First-principles data

ZnInON (Pmc2₁) / r2SCAN shifted to the HSE06 gap / calculated absorption onset relative to the band gap: 0.04 eV / photon energy hν at the 10 per micron onset of direct absorption: 2.09 eV / direct-transition absorption coefficient α(589 nm): 10 per μm / maximum theoretical PV efficiency for a 0.5-micrometer-thick absorber (direct absorption only): 31.4 %
Zr2PdAu3Al2 (P3m1) / DFT-r2SCAN / mean atomic volume: 18.1 Å³ per atom
Li2HfTiRh2Sn2 (P-4m2) / DFT-r2SCAN / formation enthalpy: -0.74 eV/atom
TiGe₂O₆ (C2/c) / r2SCAN shifted to the HSE06 gap / refractive index in the long-wavelength limit: 1.86 / ε∞: 3.47 / n at 589 nm: 1.90 / zero-frequency electronic birefringence Δn(0): 0.106 / birefringence at 589 nm: 0.119 / Abbe no.: 32
Ag₂HgGeSe₃S (Cm), p-type conduction / r2SCAN with spin–orbit coupling (remark: The undoped crystal's own electrons and holes change the coefficient by 10 μV/K or more up to 10¹⁹ per cm³ at 600 K and up to 10²⁰ at 900 K, and the second set's often at heavier doping and lower temperature too. Those values, of which some even have their sign reversed, hang on the gap, and on giving electrons and holes the same relaxation time. r2SCAN usually makes a gap too narrow. HSE06 gives these bands a gap of 0.82 eV) / maximum S²σ/τ at 300 K: 13 ×10¹⁰ W/(m K² s) / maximum S²σ/τ at 600 K: 36 ×10¹⁰ W/(m K² s) / maximum S²σ/τ at 900 K: 54 ×10¹⁰ W/(m K² s)
Na₃PaF₈ (I4/mmm) / DFT-r2SCAN / rms vibrational amplitude of sodium in the c direction at 298 K: 0.123 angstrom / √⟨u_⊥c²⟩ of Na at 298 K: 0.121 angstrom / rms vibrational amplitude of protactinium in the c direction at 298 K: 0.082 angstrom / √⟨u_⊥c²⟩ of Pa at 298 K: 0.082 angstrom / rms vibrational amplitude of fluorine in the c direction at 298 K: 0.125 angstrom / √⟨u_⊥c²⟩ of F at 298 K: 0.125 angstrom
LaBiTe (P4/nmm) / r2SCAN+rVV10 / G-modulus: 32.3 GPa / E-modulus: 81.5 GPa / Poisson's ratio (μ): 0.26 / crystal density: 8.09 g/cm3 / K: 56.0 GPa / elastic anisotropy index Aᵁ: 0.79
α-NiS (P6₃/mmc) / DFT-PBEsol / crystal density: 5.914 g/cm3 / average nearest-neighbor distance: 2.340 angstrom / a: 3.405 angstrom / cell parameter along the c axis: 5.075 angstrom / ⟨dNN⟩ (Ni site, 6-fold coordination): 2.340 angstrom [experimental value: density = 5.5 g/cm³ (NiAs type), a = 9.616 Å (hexagonal)]
TaAl₆ (I4/mmm) / MACE-MPA-0 (machine-learned potential) / mean atomic volume: 16.5 Å³ per atom
MgPtGa (P6₃/mmc) / DFT-r2SCAN / power reflection coefficient at 589 nm: 73.77 % / n at 589 nm: 1.287 / extinction coefficient κ (λ = 589 nm): 3.795 / n at 193 nm: 1.349 / extinction coefficient κ (λ = 193 nm): 1.580
AgMg2GeTe4 (I-42m) / r2SCAN+rVV10 / mean atomic volume: 32.8 Å³ per atom
MnCu3Te2Se2 (Cmm2) / vdW-DF-cx / DOS within ~0.2 eV of EF: 0.408 states/eV per atom / spin polarization near EF: 83.93 % / largest atomic spin magnetic moment: 2.514 μB